| crystal | symmetry | case | theory | remark | formation energy with Fermi level in mid gap [eV] |
|---|---|---|---|---|---|
| P2TeS6 | #146 | substitutional nitrogen on the sulfur site, 9b site (-0.01, 0.31, 0.97), under growth conditions most favorable to the defect | r²SCAN+rVV10 with HSE06 band edges | further charges may be stable | 1.87 |
| ZnCdTe2 | #156 | substitutional lithium on the zinc site, in the growth limit that most favours this defect | r²SCAN+rVV10 with HSE06 band edges | - | -0.17 |
| In4HgP4S | #160 | substitutional tin on the indium site, Wyckoff site 3a, (x, y, z) = (0, 0, 0.4), atomic chemical potentials minimizing the defect formation energy | r²SCAN+rVV10 with HSE06 band edges | - | 0.13 |
| Ca2GeSiN4 | #82 | silicon-on-germanium antisite, in equilibrium with the host's decomposition products | r²SCAN with HSE06 band edges | further charges may be stable | -0.04 |
| chalcopyrite BeGeN2 | - | substitutional lithium on the beryllium site, in equilibrium with the host's decomposition products | r²SCAN with HSE06 band edges | further charges may be stable | 1.28 |
| C8H13CdCl2N5O4 | #2 | vacant oxygen site, Wyckoff position 2i (0.45, 0.95, 0.71), chemical potentials set by the decomposition products | r²SCAN+rVV10 with HSE06 band edges | Its formation energy is below zero at every Fermi level, so either the crystal takes up this defect in bulk, or a competing phase that would limit it isn't listed | -0.32 |
| MgNb2O6 | Pbcn | N on O's site, site 8d at 0.24 0.38 0.42, in the growth that favours it most | r²SCAN with HSE06 band edges | further charges may be stable | 2.06 |
| TiSc2CaO6 | #146 | titanium-on-scandium antisite, Wyckoff site 3a, (x, y, z) = (0, 0, 0.22), atomic chemical potentials minimizing the defect formation energy | r²SCAN with HSE06 band edges | further charges may be stable | -1.65 |
| CdZn4Se4S | Imm2 | F on S's site, in the growth that favours it most | r²SCAN with HSE06 band edges | - | 0.61 |
| SnGa5La3O14 | #150 | vacant tin site, in the growth limit that most favours this defect | r²SCAN with HSE06 band edges | By its imaginary polar vibration the perfect crystal would distort at 0 K, and these numbers are for the undistorted form | 3.88 |
| SrS3 | Aea2 | N on S's site, site 8b at 0.14 0.17 0.64, in the growth that favours it most | r²SCAN+rVV10 with HSE06 band edges | further charges may be stable | 2.69 |
| GaMg2PN4 | #31 | nitrogen-on-gallium antisite, in the growth limit that most favours this defect | r²SCAN with HSE06 band edges | - | 7.59 |